DFT results

We ran r²SCAN+rVV10 on HCl [Cmc21] and found that its volume of the unit cell is 144.0 Å³, its number of atoms in the cell is 8 and its volume per atom is 18.00 Å³.
We ran DFT-HSE06 on Ba8SiGeBr8 [P-1, No. 2] and found that its volume of the unit cell is 797.7 Å³ and its number of formula units Z is 1.
When InGaAs2 [P3m1] is calculated with PET-OMat-S (machine-learned potential), the volume of the unit cell is 107.1 Å³ and the number of formula units Z is 1.
We ran DFT-PBE on Ge2BC2 [I4/mmm, No. 139] and found that its volume of the unit cell (10 atoms) is 125.1 Å³ and its volume per atom is 12.51 Å³.